Simulation summary

Crystal; Space group; Theory; Result
triclinic AlTi2VO6; #1; r2SCAN+U; "electron effective mass for density of states calculations 14 m0; effective density of states in the conduction band at 300 K 1.3e+21 cm⁻³; energy separation to the next conduction band of the same spin 0.02 eV; hole eff. mass 8.6 m0; mh* (DOS) 12 m0; 300 K effective density of valence-band states NV 9.9e+20 cm⁻³"
monoclinic CuMn4O8; #12; r2SCAN+U; "electron effective mass for density of states calculations 3.6 m0; effective density of states in the conduction band at 300 K 1.7e+20 cm⁻³; energy separation to the next conduction band of the same spin 0.42 eV; energy of the opposite-spin conduction band minimum above the CBM 1.10 eV; hole eff. mass 2.4 m0; mh* (DOS) 1.8 m0"
orthorhombic RbNi4(PO4)3; #58; r2SCAN+U; "electron effective mass for density of states calculations 9.2 m0; effective density of states in the conduction band at 300 K 7e+20 cm⁻³; energy separation to the next conduction band of the same spin 0.00 eV; energy of the opposite-spin conduction band minimum above the CBM 0.21 eV; hole eff. mass 2.6 m0; mh* (DOS) 3.3 m0"
K2TeOF4; Cmcm; DFT-r2SCAN; "electron effective mass for density of states calculations 2.7 m0; effective density of states in the conduction band at 300 K 1.1e+20 cm⁻³; splitting between the lowest and second-lowest conduction bands 0.33 eV; hole eff. mass 18 m0; mh* (DOS) 25 m0; 300 K effective density of valence-band states NV 3e+21 cm⁻³"
orthorhombic ordered RbI0.25Br0.75; #65; r2SCAN+rVV10; "electron effective mass for density of states calculations 0.37 m0; effective density of states in the conduction band at 300 K 5.7e+18 cm⁻³; splitting between the lowest and second-lowest conduction bands 0.92 eV; hole eff. mass 3.1 m0; mh* (DOS) 4.7 m0; 300 K effective density of valence-band states NV 2.5e+20 cm⁻³"
rhombohedral KBe2CrF8; #148; r2SCAN+U; "electron effective mass for density of states calculations 35 m0; effective density of states in the conduction band at 300 K 5.3e+21 cm⁻³; energy separation to the next conduction band of the same spin 0.00 eV; energy of the opposite-spin conduction band minimum above the CBM 0.82 eV; mh* (DOS) 26 m0; 300 K effective density of valence-band states NV 3.3e+21 cm⁻³"
CrCm2O6; C2/c; DFT-r2SCAN; "electron effective mass for density of states calculations 5.9 m0; effective density of states in the conduction band at 300 K 3.6e+20 cm⁻³; energy separation to the next conduction band of the same spin 0.00 eV; hole eff. mass 5.4 m0; mh* (DOS) 6.3 m0; 300 K effective density of valence-band states NV 4e+20 cm⁻³"
rhombohedral Tl2PtNp3O12; #166; DFT-r2SCAN; "electron effective mass for density of states calculations 1.9 m0; effective density of states in the conduction band at 300 K 6.5e+19 cm⁻³; energy separation to the next conduction band of the same spin 0.06 eV; energy of the opposite-spin conduction band minimum above the CBM 0.07 eV; hole eff. mass 2.1 m0; mh* (DOS) 1.6 m0"
monoclinic SrNiIO6; #5; DFT-r2SCAN; "electron effective mass for density of states calculations 2.7 m0; effective density of states in the conduction band at 300 K 1.1e+20 cm⁻³; energy separation to the next conduction band of the same spin 2.30 eV; energy of the opposite-spin conduction band minimum above the CBM 1.02 eV; hole eff. mass 5.6 m0; mh* (DOS) 5.0 m0"
orthorhombic CsK2SrCl5; #71; r2SCAN+rVV10; "electron effective mass for density of states calculations 0.47 m0; effective density of states in the conduction band at 300 K 8.1e+18 cm⁻³; splitting between the lowest and second-lowest conduction bands 1.18 eV; hole eff. mass 2.7 m0; mh* (DOS) 10 m0; 300 K effective density of valence-band states NV 7.9e+20 cm⁻³"
monoclinic K2Zr6O13; #12; DFT-r2SCAN; "electron effective mass for density of states calculations 4.7 m0; effective density of states in the conduction band at 300 K 2.6e+20 cm⁻³; splitting between the lowest and second-lowest conduction bands 0.00 eV; hole eff. mass 9.1 m0; mh* (DOS) 13 m0; 300 K effective density of valence-band states NV 1.1e+21 cm⁻³"
Cs2LiTiSb2; Ibam; r2SCAN+rVV10; "electron effective mass for density of states calculations 1.5 m0; effective density of states in the conduction band at 300 K 4.7e+19 cm⁻³; energy separation to the next conduction band of the same spin 0.36 eV; hole eff. mass 13 m0; mh* (DOS) 8.3 m0; 300 K effective density of valence-band states NV 6e+20 cm⁻³"
Al5As3Se3; Pmm2; DFT-r2SCAN; "electron effective mass for density of states calculations 0.58 m0; effective density of states in the conduction band at 300 K 1.1e+19 cm⁻³; splitting between the lowest and second-lowest conduction bands 0.02 eV; hole eff. mass 1.1 m0; mh* (DOS) 2.6 m0; 300 K effective density of valence-band states NV 1e+20 cm⁻³"
monoclinic Rb2SmAcSe4; #10; r2SCAN+rVV10; "electron effective mass for density of states calculations 0.83 m0; effective density of states in the conduction band at 300 K 1.9e+19 cm⁻³; splitting between the lowest and second-lowest conduction bands 0.07 eV; hole eff. mass 0.97 m0; mh* (DOS) 1.4 m0; 300 K effective density of valence-band states NV 4.1e+19 cm⁻³"
Rb2NaCuCl6; Fm-3m; r2SCAN+rVV10; "electron effective mass for density of states calculations 1.5 m0; effective density of states in the conduction band at 300 K 4.4e+19 cm⁻³; energy separation to the next conduction band of the same spin 0.26 eV; hole eff. mass 2.1 m0; mh* (DOS) 3.9 m0; 300 K effective density of valence-band states NV 1.9e+20 cm⁻³"
trigonal KLaMo2O8; #164; DFT-r2SCAN; "electron effective mass for density of states calculations 4.2 m0; effective density of states in the conduction band at 300 K 2.2e+20 cm⁻³; splitting between the lowest and second-lowest conduction bands 0.00 eV; hole eff. mass 4.8 m0; mh* (DOS) 12 m0; 300 K effective density of valence-band states NV 1.1e+21 cm⁻³"
Li2FeGeO4; Pmn21; r2SCAN+U; "electron effective mass for density of states calculations 0.47 m0; effective density of states in the conduction band at 300 K 8.1e+18 cm⁻³; energy separation to the next conduction band of the same spin 1.07 eV; mh* (DOS) 27 m0; 300 K effective density of valence-band states NV 3.5e+21 cm⁻³; E(VB) − E(VB−1) in the spin channel of the valence-band maximum 0.00 eV"
monoclinic KPbMnBr5; #15; r2SCAN+U+rVV10; "electron effective mass for density of states calculations 2.9 m0; effective density of states in the conduction band at 300 K 1.3e+20 cm⁻³; energy separation to the next conduction band of the same spin 0.10 eV; hole eff. mass 2.0 m0; mh* (DOS) 3.3 m0; 300 K effective density of valence-band states NV 1.5e+20 cm⁻³"
monoclinic KSrGeCl5; #15; r2SCAN+rVV10; "electron effective mass for density of states calculations 3.1 m0; effective density of states in the conduction band at 300 K 1.4e+20 cm⁻³; splitting between the lowest and second-lowest conduction bands 0.03 eV; hole eff. mass 2.7 m0; mh* (DOS) 9.8 m0; 300 K effective density of valence-band states NV 7.7e+20 cm⁻³"
trigonal CdPdTeO6; #163; DFT-r2SCAN; "electron effective mass for density of states calculations 5.3 m0; effective density of states in the conduction band at 300 K 3.1e+20 cm⁻³; splitting between the lowest and second-lowest conduction bands 0.09 eV; hole eff. mass 3.5 m0; mh* (DOS) 9.1 m0; 300 K effective density of valence-band states NV 6.9e+20 cm⁻³"
triclinic GdRuO4; #2; DFT-r2SCAN; "electron effective mass for density of states calculations 1.9 m0; effective density of states in the conduction band at 300 K 6.8e+19 cm⁻³; energy separation to the next conduction band of the same spin 0.13 eV; energy of the opposite-spin conduction band minimum above the CBM 0.02 eV; hole eff. mass 2.7 m0; mh* (DOS) 2.0 m0"
KCuTe; P63/mmc; r2SCAN+rVV10; "electron effective mass for density of states calculations 0.17 m0; effective density of states in the conduction band at 300 K 1.8e+18 cm⁻³; splitting between the lowest and second-lowest conduction bands 0.38 eV; hole eff. mass 0.40 m0; mh* (DOS) 1.1 m0; 300 K effective density of valence-band states NV 2.7e+19 cm⁻³"
monoclinic K2TbDySe4; #10; r2SCAN+rVV10; "electron effective mass for density of states calculations 1.3 m0; effective density of states in the conduction band at 300 K 3.5e+19 cm⁻³; splitting between the lowest and second-lowest conduction bands 0.00 eV; hole eff. mass 0.69 m0; mh* (DOS) 1.3 m0; 300 K effective density of valence-band states NV 3.8e+19 cm⁻³"
orthorhombic NaLa4AuO8; #65; DFT-r2SCAN; "electron effective mass for density of states calculations 2.4 m0; effective density of states in the conduction band at 300 K 9.2e+19 cm⁻³; splitting between the lowest and second-lowest conduction bands 2.00 eV; hole eff. mass 3.4 m0; mh* (DOS) 6.1 m0; 300 K effective density of valence-band states NV 3.8e+20 cm⁻³"